First-principles data

Pt7Ni in Fm-3m was studied in PBEsol+SOC, where its DOS within ~0.2 eV of EF equals 1.610 states/eV per atom, its highest spin moment of any atom equals 0.783 Bohr magnetons and its max. abs. orbital moment on a single atom equals 0.057 Bohr magnetons.

Within GGA-PBEsol, FeB2 in Pmmn (on the lattice of RuB2) is found to have a DOS within ~0.2 eV of EF of 0.346 states/eV per atom.

BaAgSi₃ in I4mm was studied in r²SCAN, where its DOS within ~0.2 eV of EF equals 0.214 states/eV per atom, its unscreened plasma energy averaged over polarisation directions equals 4.998 eV, its free-carrier plasma energy in the ab plane equals 5.906 eV, its Drude plasma energy ħω_p along the c axis equals 2.274 eV, its direction-averaged resistivity scaling figure of merit (ρ0λ) equals 20.29 10⁻¹⁶ Ω m² and its in-plane ρλ product equals 15.11 10⁻¹⁶ Ω m².

AgAl₃ in P6₃/mmc (keeping the RuAl₃ lattice) was studied in r²SCAN, where its DOS within ~0.2 eV of EF equals 0.428 states/eV per atom, its second-order elastic constant C11 equals 173.0 GPa, its second-order elastic constant C12 equals 233.8 GPa, its second-order elastic constant C13 equals 101.4 GPa, its second-order elastic constant C33 equals 182.1 GPa and its second-order elastic constant C44 equals 3.33 GPa.